First-principles data

| Compound | Space group | Case | Functional | Result | expt. |
|---|---|---|---|---|---|
| BaAlAs2O8 | P-3m1 | - | MACE-MPA-0 (machine-learned potential) | shear modulus (Hill average) 28.99 GPa; Young's modulus (Hill average) 76.24 GPa; elastic constant C11 142.2 GPa; elastic constant C12 69.04 GPa; elastic constant C13 35.42 GPa; elastic constant C33 86.59 GPa | - |
| MoTaN₂ | P6̄m2 | - | PET-OMat-S (machine-learned potential) | shear modulus (Hill average) 183.4 GPa; Young's modulus (Hill average) 469.0 GPa; elastic constant C11 600.9 GPa; elastic constant C12 211.8 GPa; elastic constant C13 221.8 GPa; elastic constant C33 673.0 GPa | - |
| Ru₂Nb₂CN | Imma | - | PET-OMat-S (machine-learned potential) | shear modulus (Hill average) 131.1 GPa; Young's modulus (Hill average) 339.1 GPa; highest zone-centre vibration of the computed cell 656.4 cm⁻¹; energy of mixing from NbRuN and NbRuC in the P4/nmm structure 9.031 meV/atom; Poisson's ratio (Hill average) 0.293; longitudinal speed of sound in a polycrystal 6.954 km/s | - |
| La2SnI2 | R-3m | - | PET-OMat-S+D3(BJ) (machine-learned potential) | shear modulus (Hill average) 11.19 GPa; Young's modulus (Hill average) 28.27 GPa; elastic constant C11 39.67 GPa; elastic constant C12 11.34 GPa; elastic constant C13 12.27 GPa; elastic constant C33 29.57 GPa | - |
| C₁₀H₄F₂O₂S | Pnma | - | r2SCAN+D3(BJ) | shear modulus (Hill average) 5.08 GPa; Young's modulus (Hill average) 13.40 GPa; Poisson's ratio (Hill average) 0.318 | - |
| CdAg₂SiSTe₃ | Cm | - | PET-OMAD-S (machine-learned potential) | shear modulus (Hill average) 14.56 GPa; Young's modulus (Hill average) 39.49 GPa; Poisson's ratio (Hill average) 0.357; longitudinal speed of sound in a polycrystal 3.385 km/s; transverse speed of sound in a polycrystal 1.598 km/s; elastic Debye temperature 176.1 K | - |
| AlCa₂AsO₆ | Fm3̄m | - | MACE-MPA-0 (machine-learned potential) | shear modulus (Hill average) 119.6 GPa; Young's modulus (Hill average) 288.1 GPa; elastic constant C11 277.6 GPa; elastic constant C12 105.3 GPa; elastic constant C44 148.9 GPa; Poisson's ratio (Hill average) 0.205 | - |
| RbCl | P63/mmc | - | DFT (PBEsol) | shear modulus (Hill average) 7.93 GPa; Young's modulus (Hill average) 20.47 GPa; energy relative to the rocksalt structure 22.52 meV/atom; Poisson's ratio (Hill average) 0.292; longitudinal speed of sound in a polycrystal 3.058 km/s | RbCl (NaCl structure, Fm-3m): Young's modulus 19.73 GPa (polycrystal, 298 K, Voigt-Reuss-Hill average of single-crystal constants, from single-crystal elastic constants), Poisson's ratio 0.298 (polycrystal, 298 K, Voigt-Reuss-Hill average of single-crystal constants, from single-crystal elastic constants); RbCl (cubic, Fm-3m): shear modulus 7.5 GPa (293 K, polycrystalline average calculated from single-crystal elastic data); RbCl (rock salt, Fm-3m): longitudinal speed of sound 3.074 km/s (298 K, Hill average of single-crystal elastic constants, ultrasonic pulse) |
| Al₃In₃P₅Sb | P3m1 | - | PET-MAD-S 1.6 (machine-learned potential) | shear modulus (Hill average) 33.04 GPa; Young's modulus (Hill average) 85.10 GPa; elastic constant C11 112.9 GPa; elastic constant C12 45.53 GPa; elastic constant C13 37.22 GPa; elastic constant C33 136.6 GPa | - |
| RuMo₇ | Im3̄m | same cell size and shape as V₇Ru | MACE-MPA-0 (machine-learned potential) | shear modulus (Hill average) 120.4 GPa; Young's modulus (Hill average) 334.6 GPa; elastic constant C11 636.5 GPa; elastic constant C12 435.0 GPa; elastic constant C44 135.7 GPa; Poisson's ratio (Hill average) 0.389 | - |
| cubic nickel diphosphide | Pa3̄ | - | PET-OMat-S (machine-learned potential) | shear modulus (Hill average) 87.92 GPa; Young's modulus (Hill average) 218.8 GPa; elastic constant C11 308.4 GPa; elastic constant C12 59.45 GPa; elastic constant C44 69.45 GPa; Poisson's ratio (Hill average) 0.244 | - |
| Sr2NiH4 | I4/mmm | - | SevenNet-l3i5+D3(BJ) (machine-learned potential) | shear modulus (Hill average) 18.43 GPa; Young's modulus (Hill average) 46.55 GPa; elastic constant C11 57.76 GPa; elastic constant C12 23.36 GPa; elastic constant C13 23.17 GPa; elastic constant C33 43.10 GPa | - |